Simulation summary

ZnInGaS4 [#82]
functional: r²SCAN
shear modulus: 24.6 GPa
Young's modulus: 62.3 GPa
Poisson ratio: 0.27
density: 3.94 g/cm³
hydrostatic bulk modulus: 44.1 GPa
universal anisotropy index: 1.1

Rh2Pt7 [#162]
functional: r²SCAN+rVV10
shear modulus: 95 GPa
Young's modulus: 253 GPa